{"formula": "CuCaAs", "sg": "P63/mmc", "xc": "PET-OMAD-S (machine-learned potential)", "conventional cell volume (Z = 2) [Å³]": 116.0}